Computed values

According to PBEsol, PtCoSi2 (P4/mmm) has a unit cell volume (Z = 1) of 49.02 Å³.
At the rVV10 level, L12 FePd₃ shows a cell volume (4 atoms) of 60.16 Å³.
At the r²SCAN level, orthorhombic YPtAlGe (Cmcm, no. 63) shows a unit cell volume of 309.5 Å³, a number of atoms in the cell of 16 and a volume per atom of 19.34 Å³.
According to r²SCAN, monoclinic Mg₂Ge₂PBi₃ (C2, no. 5) has a unit cell volume (16 atoms) of 491.7 Å³.
At the PBEsol level, malayaite (CaSnSiO₅) shows a conventional cell volume of 393.1 Å³, a number of atoms in the cell of 32 and a volume per atom of 12.29 Å³.
According to MACE-MPA-0 (machine-learned potential), hexagonal Pt₂Ge (P6₃/mmc, no. 194) (remark: doubtful: it relaxed to a cell whose proportions differ from the given one's by over 8%) has a cell volume of 93.98 Å³ and a number of formula units Z of 2.
According to PET-MAD-S 1.6 (machine-learned potential), hexagonal Cr₂CO (P6̄m2, no. 187) has a volume of the conventional unit cell of 33.45 Å³, a number of formula units Z of 1 and a volume per atom of 8.363 Å³.
At the SevenNet-0+D3(BJ) (machine-learned potential) level, AlGa3PAs2Sb (P1) shows a unit cell volume of 186.4 Å³ and a number of formula units Z of 1.